Calculated properties

[DFT (r2SCAN)] LaPtAuSn2 in P4/nmm, #129: mean Bader basin volume (La) = 23.6 Å³, mean Bader basin volume (Pt) = 26.6 Å³, mean Bader basin volume (Au) = 25.1 Å³, mean Bader basin volume (Sn) = 20.9 Å³
[r2SCAN+U] Be2V(PO4)2 in P-3, #147: bulk modulus = 138 GPa
[r2SCAN+rVV10] ordered Hf0.5Ti0.5S3 in Pm, #6, at 600 K: lattice thermal conductivity = 3.7 W/(m K), isotopically pure lattice thermal conductivity = 3.7 W/(m K), lattice thermal conductivity in 100 nm grains = 2.7 W/(m K), lattice thermal diffusivity = 1.8 mm²/s, isochoric heat capacity = 2.05 MJ/(m³ K), heat capacity weighted anharmonic linewidth percent of frequency = 5.9
[DFT (r2SCAN)] Zr3Fe8In in R3m, #160: volume = 15 Å³ per atom